Calculated properties

Calculations on AlGaIn6N8 (P3m1, No. 156) (using the ScIn6GaN8 cell parameters) with HSE yield a theoretical smallest valence-to-conduction band gap at the same k-point of 1.000 eV.